First-principles data

compound	space group	functional	electron eff. mass (ab plane) [m₀]	electron mass parallel to the c-axis [m₀]
AgF	P-6m2	r²SCAN	0.40	0.39